DFT results

According to r²SCAN+U, BiCuF8Na2 (No. 2) has a distance to the convex hull of 86 meV per atom, a mass density of 4.95 g/cm^3 and a formation enthalpy with spin-orbit coupling of -2.330 eV atom⁻¹.
According to r²SCAN+rVV10, KLi2Tl3I6 (C2/m) has an occupied I 5p band centre relative to the VBM of -1.68 eV.
At the r²SCAN+rVV10 level, a LaSeF (0001)/RbSmS2 (0001) junction shows a work of separation (WoS) of 1.15 J/m², a shortest nearest-neighbor distance across the interface of 2.57 Å and an interfacial dipole energy of 3.13 eV.
According to PET-OMAD-S (machine-learned potential), AlBaGa2Mg4 (No. 123) (remark: without LO-TO splitting) has a maximum zone-center phonon frequency (no LO-TO splitting) of 279 1/cm.
According to r²SCAN+rVV10, Bi4Ca8H2O (No. 139) has an n-type DOS effective mass of 1.2 mₑ, a 300 K effective density of conduction-band states NC of 3.5e+19 cm⁻³, a gap to the next-higher conduction band of 0.00 eV, an effective mass (holes) of 0.40 mₑ, a mdh* of 0.55 mₑ and an effective density of states in the valence band at 300 K of 1e+19 cm⁻³.
According to r2SCAN, CoSn3Zr5 (No. 193) has a volume magnetization μ0M of 0.052 T and a DOS spin polarization at EF of -6 %.
According to r²SCAN+rVV10, As4Ca2GeNa4 (No. 9) has a distance to the convex hull of 0.0 meV per atom, a crystal binding energy relative to isolated atoms of 3.10 eV atom⁻¹ and a mass density of 3.32 g/cm^3.
According to r²SCAN shifted to the HSE06 gap, SrThN2 (P63/mmc) has a theoretical energy difference ΔE (absorption onset minus band gap) of 0.17 eV, a photon energy at which the direct absorption coefficient reaches 10 μm⁻¹ of 2.63 eV, a linear absorption coefficient (direct transitions, 589 nm) of 2.7 per μm and a limiting efficiency of a 0.5-micrometre-thick solar cell based on the direct absorption spectrum of 20.1 %.
At the r²SCAN+rVV10 with HSE06 band edges level, Sr2TiO4 (001) with a Gd3NbO7 (010) overlayer (remark: 4f levels left out) shows a VBO (Gd3NbO7 − Sr2TiO4) of -0.679 eV and a CBO (Gd3NbO7 − Sr2TiO4) of 0.0463 eV.
According to HSE06, a FeSi2Zr2(100) slab (No. 127) (thickness t = 9.2 Å) has a density of states N(E) averaged over approximately EF ± 0.2 eV of 0.418 states/eV per atom.
According to r2SCAN, CaO8SnV2 (No. 12) has a C11 of 87.8 GPa, a C12 of 52.0 GPa, a C13 of 30.9 GPa, a C22 of 191 GPa, a C23 of 59.4 GPa and a C33 of 115 GPa.
According to r2SCAN, GaRu2Zn6 (No. 12) has a main component Vzz of the EFG tensor at Ru of -6.44 ×10²¹ V/m², a η of the EFG at Ru of 0.99, a magnitude of e²qQ/h at the Ru site of 71.6 MHz, a highest nuclear quadrupole resonance frequency of ruthenium of 19.0 MHz, a main component Vzz of the EFG tensor at Ga of 12.5 ×10²¹ V/m² and a η of the EFG at Ga of 0.19.
At the r2SCAN level, NRh2Ti6 (No. 14) shows a Bader volume averaged over Ti sites of 11.5 Å^3, a Bader volume averaged over Rh sites of 26.6 Å^3 and a Bader volume averaged over N sites of 11.0 Å^3.
According to r2SCAN, C4OZr5 (No. 71) has a mean imaginary dielectric constant ε₂ due to interband transitions at wavelengths of 800 to 2500 nm of 17.
At the r²SCAN with spin–orbit coupling level, electrons as charge carriers in AgIn5Te8 (No. 111) (remark: The undoped crystal's own electrons and holes change the coefficient by 10 μV/K or more up to 10¹⁸ per cm³ at 900 K, and the second set's often at heavier doping and lower temperature too. Those values hang on the gap, and on giving electrons and holes the same relaxation time. r2SCAN usually makes a gap too narrow. HSE06 gives these bands a gap of 0.90 eV) shows a max. power factor/τ (Seebeck magnitude ≥ 100 μV/K, T = 300 K) of 2.9 ×10¹⁰ W/(m K² s) and a max. power factor/τ (Seebeck magnitude ≥ 100 μV/K, T = 600 K) of 22 ×10¹⁰ W/(m K² s).
At the r2SCAN level, InPd6Pt (No. 12) shows an unscreened Drude plasma energy of 4.12 eV, a −ε1/ε2 at 633 nm of 0.72, a solar absorptance αs (opaque) of 29 %, a visible light transmission (VLT) through a 10 nm film of 25 % and a mean imaginary dielectric constant ε₂ due to interband transitions at wavelengths of 800 to 2500 nm of 55.
According to r2SCAN, CaNi3PtB (P6/mmm) has a shortest Ni–B distance of 1.99 Å, a shortest Ni–Pt distance of 2.60 Å, a shortest Ca–Ni distance of 2.88 Å and a shortest Ca–Pt distance of 2.94 Å.
According to G₀W₀@r²SCAN, C-type O3Sc2 (start: r²SCAN) has a minimum direct G0W0 band gap (r2SCAN starting point) of 6.54 eV and a minimum direct gap minus fundamental gap from G0W0 on top of r2SCAN of 0.00 eV. Experimentally, O3Sc2 (Ia-3) has a band gap of 6.0 eV (cubic).
According to r²SCAN+rVV10, ZnBe2Te3 (Cc) has a mean atomic volume of 24 Å3/atom.
According to r2SCAN, an AgLaPd4(131) slab (No. 65) has a surface energy of 1.3 J/m².
At the r2SCAN level, MoNa2O4 (No. 227) shows an ε(0) of 6. When it is measured, the static permittivity is 4.1 (α, ceramic, at 13.394 GHz, sintered at 660 °C).
At the r2SCAN level, P at a substitutional site paired with a native C interstitial (P_C–C_i) in C (No. 227) (remark: P_C–C_i(+1) is lower with its parts further apart; the host may rearrange around P_C–C_i(-1)) shows a trap level Et − Ev (+/-) of 1.68 eV.
According to HSE06, In on Ge's site next to N on Ge's site in diamond-cubic Ge (Fd-3m) (remark: at or just beyond a band edge in HSE06) has a trap level Et − Ev (-/2-) of 0.77 eV and a trap depth Ec − Et (-/2-) of -0.02 eV.
At the r2SCAN level, HfPdH (P4/nmm) shows a mean atomic volume of 13 Å3/atom.
According to PBEsol, Ca5HfO8Sr (No. 71) has an E_form of -3.2 eV atom⁻¹.
At the r2SCAN level, AgIrLa3 (No. 62) shows a La-5d N(EF) per eV per La atom of 0.98, a La-4f N(EF) per eV per La atom of 0.095, an Ir-5d N(EF) per eV per Ir atom of 0.15 and an Ag-4d N(EF) per eV per Ag atom of 0.045.
According to r2SCAN, GeLa2Rh2 (No. 15) has an imaginary dielectric function ε2 (interband only) at 0.5 eV of 50, an imaginary dielectric function ε2 (interband only) at 0.75 eV of 36, an imaginary dielectric function ε2 (interband only) at 1 eV of 33, an imaginary dielectric function ε2 (interband only) at 1.25 eV of 26, an imaginary dielectric function ε2 (interband only) at 1.5 eV of 22 and an imaginary dielectric function ε2 (interband only) at 2 eV of 20.
According to r2SCAN, Al2Fe3Si4 (No. 63) has a vib. free energy (50 K) of 56 meV per atom, a vib. free energy (100 K) of 56 meV per atom, a vib. free energy (200 K) of 48 meV per atom, a vib. free energy (298 K) of 32 meV per atom, a vib. free energy (600 K) of -55 meV per atom and a vib. free energy (1000 K) of -229 meV per atom.
According to r²SCAN+U, Li4AgCu3F12 (Im-3) has an E_form of -2.3 eV atom⁻¹.
According to r2SCAN, Al12CuY4 (No. 229) has a reflectivity (450 nm) of 64 %, a reflectivity (550 nm) of 59 %, a reflectivity (633 nm) of 61 % and a reflectivity (650 nm) of 61 %.
At the r²SCAN+rVV10 level, ZrMoSe4 (P-6m2) (remark: without LO-TO splitting) shows a maximum zone-center phonon frequency (no LO-TO splitting) of 323 1/cm.
According to r²SCAN with HSE06 band edges, Ti on Ta's site in ScTaO4 (Pnc2) has a trap level Et − Ev (-/2-) of 4.69 eV and a trap depth Ec − Et (-/2-) of 0.55 eV.